DFT results

compound; symmetry; theory; result
orthorhombic GaAl₂BAs₄; Amm2; PET-OMAD-S (machine-learned potential); "unit cell volume (16 atoms) 326.8 Å³; volume per atom 20.42 Å³"
hexagonal hafnium carbide (Hf₅C₂); P6₃/mmc; r²SCAN; conventional cell volume (14 atoms) 241.1 Å³
cubic manganese iron silicide (Mn₃Fe₂Si₃); Pn3̄m; r²SCAN; unit cell volume (Z = 2) 169.9 Å³
orthorhombic AgCNS; Pnnm; PET-MAD-S 1.6 (machine-learned potential); "unit cell volume (Z = 4) 323.5 Å³; volume per atom 20.22 Å³"
tetragonal copper magnesium fluoride (CuMgF₄); I4/mcm; r2SCAN+U; "volume of the unit cell 249.1 Å³; number of formula units Z 4; volume per atom 10.38 Å³"
hexagonal LaNi₃Ir₂ intermetallic; P6/mmm; r²SCAN; unit cell volume (Z = 3) 277.7 Å³
hexagonal W₂GeC; P6₃/mmc; PET-OMat-S (machine-learned potential); "conventional cell volume 108.5 Å³; number of formula units Z 2"
orthorhombic titanium niobium boride (TiNb₂B); Pmmn; r²SCAN; unit cell volume (16 atoms) 228.6 Å³
Ag2Au6Ga2Sb; Cm; LDA; volume of the conventional unit cell (22 atoms) 375.7 Å³
monoclinic K₂Li₂SiSe₄; P2/c; r²SCAN; volume of the unit cell (Z = 2) 459.7 Å³
LaRh2B2C; I4/mmm; r²SCAN; "volume of the conventional unit cell 155.5 Å³; number of atoms in the cell 12"
YScAsTe; R3m; SevenNet-0 (machine-learned potential); unit cell volume (hexagonal axes, 12 atoms) 303.4 Å³
monoclinic strontium zinc plutonium oxide (SrZnPuO₅); C2/c; r2SCAN+U; "cell volume 488.0 Å³; number of atoms in the cell 32"
hexagonal sodium manganese chromium oxide (NaMn₂CrO₆); P6₃/mcm; r2SCAN+rVV10; volume of the conventional unit cell (Z = 2) 238.2 Å³
L12 CrCo3; Pm-3m; MACE-MPA-0 (machine-learned potential); "conventional cell volume 43.82 Å³; number of formula units Z 1"
orthorhombic Y₂In₃Al₃ intermetallic; Pmmm; GGA-PBEsol; "volume of the unit cell 170.1 Å³; number of formula units Z 1; volume per atom 21.26 Å³"
orthorhombic Ca₁₂Sn₂SiGeO₄; Pmm2; SevenNet-l3i5+D3(BJ) (machine-learned potential); "conventional cell volume 424.0 Å³; number of formula units Z 1; volume per atom 21.20 Å³"
monoclinic zinc bismuth iodide (Zn₃BiI₃); Pm; SevenNet-0 (machine-learned potential); "conventional cell volume 260.2 Å³; number of atoms in the cell 7"
RbFeMo2O8; P-3m1; HSE; "unit cell volume 216.6 Å³; number of atoms in the cell 12"
Mn5Ni8Sn3; R-3m; r²SCAN; conventional cell volume (hexagonal axes, Z = 3) 641.3 Å³
monoclinic Ti₃WCN; C2; PET-MAD-S 1.6 (machine-learned potential); "unit-cell volume 151.1 Å³; number of atoms in the cell 12"
TmPt2; Fd-3m; HSE; "unit-cell volume 436.1 Å³; number of formula units Z 8"
orthorhombic Ga₆AsP₅; C222; r²SCAN; "volume of the conventional unit cell 494.8 Å³; number of atoms in the cell 24; volume per atom 20.62 Å³"
orthorhombic Cu₂ZnGeS₄; Ama2; GGA-PBEsol; "unit cell volume 582.8 Å³; number of atoms in the cell 32"